Simulation summary

With DFT (PBEsol), we obtain for tetragonal ordered Mg0.5Cd0.5O [#123] a cell volume V of 46.36 Å³ and a number of atoms in the cell of 4.
Calculations on rhombohedral BaAl2PbO6 [#148] with SevenNet-0 (machine-learned potential) yield a unit cell volume (hexagonal axes) of 459.4 Å³ and a number of formula units Z of 3.
With PET-OMat-S (machine-learned potential), we obtain for trigonal ZrTiRuN3 [#149] a volume of the unit cell (Z = 2) of 128.0 Å³ and a volume per atom of 10.67 Å³.
With DFT (r2SCAN), we obtain for orthorhombic Ti3Mo5N8 [#25] a unit cell volume of 158.1 Å³, a number of formula units Z of 1 and a volume per atom of 9.880 Å³.